DFT results

Task: estimate the r2SCAN+rVV10 result for HgPb7 (Fm-3m).
Answer: unit cell volume 944.0 Å³, number of formula units Z 4 and volume per atom 29.50 Å³